Calculated properties

Within r2SCAN, Sr2IrPt3Ge4 [P-4m2] is found to have a Fermi-level density of states g(E_F) in the presence of SOC of 0.38 per eV per atom.

Within r2SCAN+rVV10, NiWO₄ (010) (P2/c) deposited on TeO₂ (101) (P4₁2₁2) is found to have an ideal work of separation (W_sep) of 0.687 J m⁻², a shortest nearest-neighbor distance across the interface of 2.12 Å and an interface dipole (ID) of 0.572 eV.

A sheet of PbZnSe2 (two layers, turned 180°, Se over a hollow) was studied in LDA (remark: doubtful), where its E_vac − E_F equals 2.9 eV.

Within r2SCAN + spin-orbit coupling, conduction electrons in K₃HSe₂O₈ [C2/c, no. 15] is found to have a largest ratio of power factor to scattering time at 300 K of 3.1 ×10¹⁰ W/(m K² s), a largest ratio of power factor to scattering time at 600 K of 8.7 ×10¹⁰ W/(m K² s) and a largest ratio of power factor to scattering time at 900 K of 15 ×10¹⁰ W/(m K² s).